{"formula": "LaNiGe2(131)", "sg": "Cmcm, #63", "case": "Ni-terminated, with Ge beneath", "xc": "r2SCAN", "half the trace of the surface stress tensor (tensile positive) [N/m]": 0.7}
{"formula": "Zr3Sb(100)", "sg": "I-4, #82", "case": "ZrSb-terminated, with Zr beneath", "xc": "r2SCAN", "half the trace of the surface stress tensor (tensile positive) [N/m]": 2.1}